## O$_5$Sc$_2$Zn$_2$ (space group R3m, #160)
DFT (r2SCAN) results
specific heat capacity at constant volume c$_V$ (T = 298 K): 0.587 J/(g K)

## 4H-carborundum (space group P6$_3$mc, #186), vanadium-on-Si substitution paired with an As-on-Si substitution
hybrid DFT (HSE06) results
pairing energy (positive means attraction) for ($\mathrm{As_{Si}}$–$\mathrm{V_{Si}}$)$^{••}$ from $\mathrm{As_{Si}}^{•}$ + $\mathrm{V_{Si}}^{•}$: -0.47 eV
pairing energy (positive means attraction) for ($\mathrm{As_{Si}}$–$\mathrm{V_{Si}}$)$^{•}$ from $\mathrm{As_{Si}}^{•}$ + $\mathrm{V_{Si}}^{×}$: 0.03 eV
pairing energy (positive means attraction) for ($\mathrm{As_{Si}}$–$\mathrm{V_{Si}}$)$^{×}$ from $\mathrm{As_{Si}}^{•}$ + $\mathrm{V_{Si}}$′: 0.46 eV

## silver sesquioxide (space group Fdd2, #43), +1.12% shear strain between [010] and [001]
DFT (r2SCAN) results
calculated band gap E$_g$: 0.66 eV

## Ba$_2$Mg$_2$Sb$_3$ (space group C2/m, #12), n-type carriers
r2SCAN + SOC results
remark: The undoped crystal's own electrons and holes change the coefficient by 10 μV/K or more up to 10¹⁹ per cm³ at 600 K and up to 10¹⁹ at 900 K, and the second set's often at heavier doping and lower temperature too. Those values, of which some even have their sign reversed, hang on the gap, and on giving electrons and holes the same relaxation time. r2SCAN usually makes a gap too narrow. HSE06 gives these bands a gap of 0.68 eV
Seebeck coefficient α for a doping density of 1e+18/cm³ at 300 K: -496 μV/K
Seebeck coefficient α for a doping density of 1e+19/cm³ at 300 K: -299 μV/K
Seebeck coefficient α for a doping density of 1e+20/cm³ at 300 K: -116 μV/K